Simulation summary

Na6S2O9 [I4/mmm] by r2SCAN → median photon energy hν for optical transitions 12.62 eV